Computed values

intermetallic Fe2CoRh6 in Fmmm, No. 69 | r2SCAN | net spin moment 0.00 μ_B/atom
intermetallic HfMoFe5Al3 in C2/m, No. 12, double counting: fixed, bands: pbesol, kelvin: 600 | PBEsol+DMFT at 600 K with a fixed double counting | magnetic-ion character at the poorer band edge in DMFT, set to 0 if gapless or if a wide band determines the gap 0.00 %
gamma-sodium hexafluorozirconate | r2SCAN | mean Na Bader volume 8.1 Å3 | mean Zr Bader volume 9.8 Å3 | mean F Bader volume 15.3 Å3
intermetallic NiRh2 in Cmcm, No. 63 | r2SCAN | magnetic transition temperature from mean-field theory (MFT) 657 K | Weiss temperature 649 K
potassium indium tungstate in P-3m1, No. 164 | optB88-vdW (remark: doubtful) | me* 1.54 m_0
Ba5Mg4Zn4 in I4/m | r2SCAN | reflectance at a wavelength of 450 nm 55 % | reflectance at a wavelength of 550 nm 55 % | reflectance at a wavelength of 633 nm 62 % | reflectance at a wavelength of 650 nm 63 %
LaCuOS (102) (P4/nmm)/AlP (100) (F-43m) interface | r2SCAN+rVV10 | work of separation W_sep 1.35 J m-2 | d_min (film–substrate) 1.76 Å | interface dipole -1.45 eV
In4AlP4Sb in Imm2, No. 44 | PBEsol | bulk elastic modulus 64 GPa
intermetallic Cr3Rh7 in C2/m, No. 12 | r2SCAN | bulk elastic modulus 224 GPa
intermetallic MnAl5 in P-62m, No. 189 | LDA | C44 64.76 GPa | Poisson's ratio νH in the Hill approximation 0.273 | polycrystalline P-wave velocity 7.521 km/s | polycrystalline shear wave velocity 4.202 km/s | Debye temperature derived from elastic moduli 581.4 K
lanthanum copper oxide La6Cu6O17 in P312, No. 149 | r2SCAN | net spin moment 0.00 μ_B/atom
rubidium thallium vanadium fluoride RbTl2V3F12 in R-3m, No. 166 | r2SCAN+U | formation energy relative to the convex hull 8 meV/atom | volumetric mass density 4.98 g cm⁻³ | formation energy E_f calculated with spin–orbit coupling (SOC) -2.927 eV atom⁻¹